crystal  space group  case  theory  remark  result
Sc2RuAl  P4/mmm  -  r²SCAN  -  modulus of the ruthenium nuclear quadrupole coupling e²Qq/h 12.5 MHz; maximum ruthenium nuclear quadrupole resonance (NQR) frequency 3.76 MHz; aluminum electric field gradient (V_zz) 0.09 ×10²¹ V/m²; asymmetry parameter of the electric field gradient at Al 0.00; modulus of the aluminum nuclear quadrupole coupling e²Qq/h 0.312 MHz; maximum aluminum nuclear quadrupole resonance (NQR) frequency 0.094 MHz
L12 Ni3Pt  Pm-3m  dilute Ti solute  r²SCAN  it replaces Ni; with a chemical potential of -0.05 eV for the replaced atom  enthalpy of dissolution of the solute from its elemental form -2.08 eV
LiPt(SO4)2  C2/m  -  r2SCAN shifted to the HSE06 gap  -  refractive index in the long-wavelength limit 1.87; ε_∞ 3.50; n(589 nm) 1.94; long-wavelength birefringence 0.069; optical anisotropy Δn (589 nm) 0.093; direct absorption onset at α = 1 μm⁻¹ 2.85 eV
C20H24CuN18O8  P-1  -  r2SCAN+rVV10  -  net spin moment 0.01 μB/atom